Computed values

With HSE06 + SOC, we obtain for In0.0625Al0.3125Ga0.625N/Al0.125Ga0.875N on GaN(0001) an electron barrier from the first layer into the second of -0.037 eV, a calculated first layer's gap of 3.471 eV and a calculated second layer's gap of 3.466 eV.
With r2SCAN+rVV10 shifted to the HSE06 gap, we obtain for Na3LuBr6 (P-31c) an onset of direct absorption at 1 per μm of 5.88 eV, a calculated onset above band gap of 0.04 eV, an onset of direct absorption at 10 per μm of 5.96 eV, a direct absorption at 589 nm of 0.00 per μm and an efficiency of an ideal solar cell 0.5 μm thick by direct absorption of 0.0 %.
Calculations on Zr2ZnAs (P21/m) with DFT (r2SCAN) yield a volume of 19 Å³ per atom.
With r2SCAN+rVV10, we obtain for AuZrF6 (P-1) an elastic constant (C11) of 40.9 GPa, an elastic constant (C12) of 24.7 GPa, an elastic constant (C13) of 26.6 GPa, an elastic constant (C22) of 42.1 GPa, an elastic constant (C23) of 38.7 GPa and an elastic constant (C33) of 70.6 GPa.